At the r²SCAN+rVV10 level, orthorhombic Ho₄AlSe₂ (Cmcm) (remark: 4f moments left out) shows a net magnetic moment μ of 0.0 Bohr magnetons per atom.
At the DFT (r2SCAN) level, tetragonal ScAl (P4/mmm) shows a highest spin moment in any atom-centred sphere of 0.25 μB.
At the DFT (r2SCAN) level, M'-ErTaO₄ shows a stiffness matrix element C46 of -3.3 GPa.
At the DFT (r2SCAN) level, Au2GeBi2 (P-1) shows an avg. Bader charge (Au) of -0.58 e, an avg. Bader charge (Ge) of 0.43 e and an avg. Bader charge (Bi) of 0.36 e.
At the DFT (r2SCAN) level, tetragonal CaIr₄Si₃ (P4/mmm) shows a plasma frequency of 5.10 eV, a root-mean-square Fermi velocity of 6.78 ×10⁵ m/s, a λ × ρ_0 of 13.8 ×10⁻¹⁶ Ω m², a minimum plasma frequency of 4.72 eV, a maximum plasma frequency of 5.28 eV and a best-axis ρλ of 13.4 ×10⁻¹⁶ Ω m².
At the r²SCAN + SOC level, holes in CaMg2As2 (P-3m1) shows a maximum power factor divided by relaxation time at room temperature of 5.2 ×10¹⁰ W/(m K² s), a maximum power factor divided by relaxation time at 600 K of 20 ×10¹⁰ W/(m K² s) and a maximum power factor divided by relaxation time at 900 K of 39 ×10¹⁰ W/(m K² s).
According to r²SCAN+rVV10, tetragonal AgInSiSe₄ (I-4) has a B/G of 2.54, a longitudinal elastic wave velocity (v_l) of 3.22 km/s, a transverse wave speed c_T of 1.64 km/s, a Debye-averaged speed of sound of 1.84 km/s, a Debye characteristic temperature of 182 K and a glass limit of κ_lat of 0.40 W m-1 K-1.
According to DFT (r2SCAN), the (041) surface of HfZr2Bi3 (Cmcm) (remark: perhaps lowered by a distortion) has a surface energy of 0.8 J/m^2.
At the DFT (r2SCAN) level, hexagonal CaCu₅ (P6/mmm) shows a plasma frequency along the a axis of 5.5 eV and a plasma energy along the c axis of 8.2 eV.
According to r²SCAN+U, a (1 0 0)-oriented monoclinic MnV₂O₆ surface (C2/c) (terminated by O over O, V and O, from the bulk band edges) has an E_vac − E_VBM of 8.0 eV.
According to PBEsol+DMFT, trigonal Cr₂S₃Se (P3m1) (+0.5% equibiaxial strain in (0001)) has a largest local d moment surviving at long times in the paramagnet of 0.137 μB and a maximum equal-time d-shell moment of 1.959 μB.
According to hybrid DFT (HSE06), Ba vacancy in Ba2Ge2Te5 (Pna21) (site 4a at 0.18 0.06 0.48) (remark: further charges may be stable) has a (−1/−2) charge transition level above the VBM of 0.57 eV and a (−1/−2) charge transition level below the CBM of 0.77 eV.
At the hybrid DFT (HSE06) level, orthorhombic BeSi₃O₇ (Aem2) shows a ΔE_f of -2.9 eV/atom.
According to r²SCAN+rVV10, I4/mmm Ba₂ZnN₂(001) with a P6₃/mmc Sr(10-11) overlayer (remark: this method failed a lab check: work of separation) has a work of interfacial separation of 1.08 J/m^2.
At the DFT (r2SCAN) level, amorphous Ti0.6Nb0.4O2.2 on 4H-SiC (remark: a learned potential made the glass) shows an insulator mass density ρ of 3.293 g/cm^3 and an optical dielectric constant of the insulator of 4.030.
According to DFT (r2SCAN), LiPaF6 (R-3) has a volume per atom of 14 Å³/atom.
According to r²SCAN+rVV10, FeIn2S4 (P-3m1) has a density ρ of 4.28 g/cm^3, an energy relative to the most stable decomposition products of 67 meV/atom and a cohesive energy of 3.85 eV/atom. Experiment gives FeIn2S4 (indite, Fd-3m) a density of 4.67 g/cm³.
At the DFT (r2SCAN) level, a v(F)-v(F) pair in fluorite CaF₂ shows a (+2/+1) charge transition level above the VBM of 5.29 eV, a (+1/0) charge transition level above the VBM of 6.41 eV and a (0/−1) charge transition level above the VBM of 7.39 eV.
According to r²SCAN with HSE06 band edges, the point defect v(In) in Rh2O3(II)-type In₂O₃ (remark: further charges may be stable) has a (+3/+2) charge transition level above the VBM of 0.28 eV, a (+3/+2) charge transition level below the CBM of 2.20 eV, a (+2/+1) charge transition level above the VBM of 1.04 eV, a (+2/+1) charge transition level below the CBM of 1.44 eV, a (+1/−1) charge transition level above the VBM of 1.65 eV and a (+1/−1) charge transition level below the CBM of 0.82 eV.
At the DFT (r2SCAN) level, orthorhombic CsSrCdF₆ (Imma) shows a Sr quadrupolar coupling constant C_Q (absolute value) of 63.3 MHz, a highest zero-field quadrupole resonance frequency of the Sr nuclei of 10.5 MHz, a main component V_zz of the EFG tensor at Cd of -6.60 ×10²¹ V/m² and an EFG asymmetry parameter η at the Cd site of 0.34.
At the DFT-LDA level, tetragonal SrAu₂Te₂ (I4/mmm) shows a softest optical mode frequency at q = 0 (negative if unstable) of 29.67 cm⁻¹.
At the DFT (r2SCAN) level, Hf2B2C (R-3m) shows a shear modulus of 222 GPa and a Young's modulus E of 513 GPa.
At the hybrid DFT (HSE06) level, Zr2NbNi2 (Immm) shows a softest optical mode frequency at q = 0 (negative if unstable) of 114.3 cm⁻¹.
At the DFT (r2SCAN) level, tetragonal SrCaSn₆ (P4/mmm) shows an average imaginary part of the interband relative permittivity (800–2500 nm) of 90.
According to DFT (r2SCAN), monoclinic Cs₃Cr₂O₈H (C2/c) has a ΔE_f of -2.0 eV/atom.
According to GW (G0W0 from r²SCAN), Cd4BeS5 (I-4) has a computed VBM–CBM gap of 2.9 eV.
According to r²SCAN+rVV10, tetragonal Sn₃Ge (P-4m2) has an area fraction of {001} facets in the Wulff shape of 1.7 %.
At the r²SCAN shifted to the HSE06 gap + SOC level, monoclinic RbBiClF₃ (C2/m) shows a long-wavelength refractive index of 1.68, an ion-clamped dielectric constant of 2.81, a refractive index at 589 nm of 1.71, a birefringence in the long-wavelength limit of 0.077, a Δn at 589 nm of 0.088 and a ν_d of 26.
At the DFT (r2SCAN) level, ScHfZn4 (Pmmm) shows an imaginary part of the interband dielectric function at 3 eV of 9.5 and an imaginary part of the interband dielectric function at 5 eV of 10.
At the hybrid DFT (HSE06) level, monoclinic Mg₂SnTa₂O₉ (C2/c) shows a computed VBM–CBM gap of 4.1 eV.
According to r²SCAN+rVV10, P-3m1 SrMg₂N₂(0001) with a Pm-3m NdCd(111) overlayer (remark: this method failed a lab check: work of separation) has a work of interfacial separation of 1.29 J/m^2.
At the MACE-MPA-0 (machine-learned potential) level, monoclinic Ta₂W₂CN₃ (Pm) shows a bulk modulus B_0 of 359 GPa.